| Compound | Symmetry | Case | Theory | Remark | Theoretical bandgap energy [eV] |
|---|---|---|---|---|---|
| Al1 As1 In3 P3 | No. 38 | -2.4% biaxial strain in the (010) plane | DFT-LDA | - | 0.68 |
| Ag1 Am1 Cl6 Fr2 | No. 225 | - | hybrid DFT (HSE06) | - | 2.43 |
| Li1 Np1 S4 Sb1 | No. 74 | - | hybrid DFT (HSE06) | - | 1.30 |
| Sc2CoGaGe | C2/m | on the lattice of Sc2CoSiGe | DFT-LDA | - | 0.00 |
| La2VNiO6 | R-3 | +1% biaxial strain in the (0001) plane, other dimensions held | PBEsol+DMFT | not the ground state | 0.64 |
| ordered InP0.25Sb0.75 | No. 160 | -1.5% biaxial strain in the (0001) plane | hybrid DFT (HSE06) | - | 0.00 |
| Cu2 Li1 Sn1 | No. 194 | - | DFT (r2SCAN) | - | 0.00 |
| Cr5 Ge1 V6 | No. 71 | - | DFT (r2SCAN) | - | 0.00 |